compound  symmetry  system  functional  remark  surface energy [J/m^2]
tetragonal Ag2GaBTe4  I-4, no. 82  (1 1 0) face  DFT (r2SCAN)  -  0.26
rhombohedral Zr3O2  R-3c, no. 167  (10-11) face, d_slab = 13.8 Å  r2SCAN+D3(BJ)  -  2.13
rhombohedral Na3LuCl6  R-3, no. 148  (11-20) face, d_slab = 14.0 Å  DFT (r2SCAN)  doubtful: it includes the strain energy of another functional's geometry  0.33
trigonal Mn2Fe7Si3  P3m1, no. 156  (10-14) face  DFT (r2SCAN)  -  2.11
tetragonal HfIr2In  I4/mmm, no. 139  (1 0 0) face, d_slab = 8.6 Å  DFT (r2SCAN)  -  2.13
monoclinic Sr6Cr2RuO12  C2/m, no. 12  (1 0 0) face, a half-occupied layer of O termination above SrO  DFT (r2SCAN)  -  1.22
monoclinic Li2ZrO3 (lithium zirconate)  C2/c, no. 15  (1 1 -3) face  r2SCAN+rVV10  -  1.18
Zr4W3Re5  Pm  (100) surface  DFT (r2SCAN)  -  2.89
ZrTi2  P6/mmm  (10-11) surface  DFT (r2SCAN)  -  1.84
triclinic RuSi4P4  P1, no. 1  (1 0 2) face  DFT (r2SCAN)  may be polar  1.49
HgIn2S4  R3m  (01-15) surface  r2SCAN+rVV10  -  0.48
triclinic HgVO3  P-1, no. 2  (0 1 -1) face  DFT (r2SCAN)  -  0.33
tetragonal Hf4NbN4  I4/m, no. 87  (0 0 1) face, d_slab = 6.8 Å  r2SCAN+rVV10  doubtful: it includes the strain energy of another functional's geometry  2.06
CaAuBi2  I4/mmm  (100) surface, 7.0 Å film  PET-OMAD-S (machine-learned potential)  -  0.56
triclinic Li4Nb3TeO12  P1, no. 1  (0 0 1) face  DFT (r2SCAN)  -  0.60
monoclinic K3GeTe3  C2/c, no. 15  (1 0 0) face  r2SCAN+rVV10  -  0.32
ScRh2Sn2  P4/nmm  (103) surface  DFT (r2SCAN)  perhaps lowered by a distortion  0.75
monoclinic PrAl3(BO3)4 (praseodymium aluminum borate)  C2/c, no. 15  (1 0 -2) face, O (out of 3 O) termination above a half-occupied layer of B4O6, 2 O (out of 3 O) and PrAl3  DFT (r2SCAN)  -  1.54
Sr2MnTeO6  P21/c  (110) surface  DFT (r2SCAN)  -  0.93
GaAlSb2  R3m  (01-18) surface  DFT (r2SCAN)  -  0.61
tetragonal Sc2RhZn  P4/mmm, no. 123  (1 1 0) face, d_slab = 6.8 Å  PET-OMat-S (machine-learned potential)  -  1.27
tetragonal Fe6CoSi  P4/mmm, no. 123  (3 1 2) face  DFT (r2SCAN)  -  2.57
monoclinic Hf2CuGe  P2_1/m, no. 11  (0 1 0) face, d_slab = 5.6 Å  r2SCAN+D3(BJ)-ATM  -  2.26
half-Heusler TiCoSb  F-43m  (100) surface, no spin  r2SCAN+rVV10  -  2.40